First-principles data

With r²SCAN, we obtain for Sr3Ca2Rh2 [#12] a mean Bader charge (Sr) of 1.05 e, a mean Bader charge (Ca) of 1.04 e and a mean Bader charge (Rh) of -2.61 e.
Calculations on ErPdAl [#62] with r²SCAN yield a mean Bader charge (Er) of 1.54 e, a mean Bader charge (Pd) of -2.54 e and a mean Bader charge (Al) of 1.00 e.
Calculations on LuPt2Si2 [P4/nmm] with r²SCAN yield a mean Bader charge (Lu) of 1.80 e, a mean Bader charge (Pt) of -1.95 e and a mean Bader charge (Si) of 1.05 e.
Calculations on NbO2 [#13] with r²SCAN yield a mean Bader charge (Nb) of 2.49 e and a mean Bader charge (O) of -1.25 e.